Crystal, Symmetry, System, Functional, Result
Mg8ZnN6, P63/mcm, -, r²SCAN, "Zn 3d orbital occupancy per atom 9.9; zinc 3d band centre (filled states only, valence band top at zero) -5.65 eV; N 2p orbital occupancy per atom 5.0; nitrogen 2p band centre (filled states only, valence band top at zero) -2.06 eV"
In substituting for Al or Ga at the Al0.25Ga0.75N/GaN(0001) interface, -, 2.85×10¹⁴ atoms/cm², r²SCAN, dopant energy at the interface relative to that in bulk GaN -0.06 eV; dopant energy at the interface relative to that in bulk Al0.25Ga0.75N 0.02 eV; partition energy in Al0.25Ga0.75N relative to GaN -0.08 eV; shift in band alignment of Al0.25Ga0.75N with respect to GaN -0.10 eV
InGaSe2, P3m1, "sheet, 2 layers", HSE06@PBE, surface ionization potential (IP) 6.08 eV
Mg4Pd2Ag, "R-3m, no. 166", -, r²SCAN, principal component of the electric field gradient at the palladium site 0.52 ×10²¹ V/m²; EFG asymmetry (Pd) 0.00; unsigned quadrupole coupling constant (QCC) of Pd 8.31 MHz; Pd NQR frequency ν_NQR (highest line) 2.49 MHz; principal component of the electric field gradient at the silver site 1.04 ×10²¹ V/m²; EFG asymmetry (Ag) 0.00